HSE06 gives indium vanadate-V a calculated band gap Eg of 3.03 eV.
PBEsol gives Hf4NbC3N2 (R-3m) a calculated band gap Eg of 0.00 eV.
r2SCAN+U and HSE06 predicts that ZnNiSnF6 (P312) has a max. polar LO freq. of 470 cm-1.
r2SCAN gives LaTa2NbN6 (C2/m) (non-spin-polarized) a volumetric mass density of 8.43 g/cm³ and a cohesive energy per atom of 6.82 eV/atom.
r2SCAN+rVV10 with HSE06 band edges predicts that the hexagonal WSe2(0001)/rhombohedral CdCN2(01-12) interface has a valence band offset ΔEv (positive if lower in CdCN2) of 0.53 eV and a conduction band offset ΔEc (positive if lower in CdCN2) of -1.65 eV.
HSE06 predicts that a (001)-oriented surface of Sr3SbP (Pnma) (top layer 2 Sr, then Sr, from the bulk band edges) has a surface electron affinity of 1.63 eV.
r2SCAN predicts that La4Rh3 on 3C-SiC(110) has a γ_int of 1.89 J m⁻².
r2SCAN predicts that Y2Cu2Zn15 (R-3m) has an interband part of Im ε(ω) at a photon energy of 0.5 eV of 139, an interband part of Im ε(ω) at a photon energy of 0.75 eV of 61, an interband part of Im ε(ω) at a photon energy of 1 eV of 38, an interband part of Im ε(ω) at a photon energy of 1.25 eV of 27, an interband part of Im ε(ω) at a photon energy of 1.5 eV of 23 and an interband part of Im ε(ω) at a photon energy of 2 eV of 16.
r2SCAN with spin–orbit coupling gives holes in Ca2Ti3O8 (C2/m) a peak τ-scaled power factor σS²/τ at room temperature of 23 ×10¹⁰ W/(m K² s), a peak τ-scaled power factor σS²/τ at 600 K of 33 ×10¹⁰ W/(m K² s) and a peak τ-scaled power factor σS²/τ at 900 K of 35 ×10¹⁰ W/(m K² s).
r2SCAN gives Ti3MoZn2 (P4/mmm) a molybdenum electric field gradient (Vzz) of 8.53 ×10²¹ V/m², an EFG asymmetry parameter η at the Mo site of 0.01, an unsigned quadrupole coupling constant (QCC) of Mo of 4.54 MHz, a highest-frequency Mo NQR line of 1.36 MHz, a zinc electric field gradient (Vzz) of -1.21 ×10²¹ V/m² and an EFG asymmetry parameter η at the Zn site of 0.60.
r2SCAN+rVV10 with HSE06 band edges gives cadmium-site indium in Cd2ZnTe3 (Cc) (Wyckoff position 4a at (0.0, 0.25, 0.5), chemical potentials most favourable to the defect) (remark: further charges may be stable) an energy of defect formation with the Fermi level at the gap centre of 0.13 eV.
r2SCAN+U+rVV10 gives BiCuNi2O6 (Cmmm) an E_form of -1.02 eV/atom.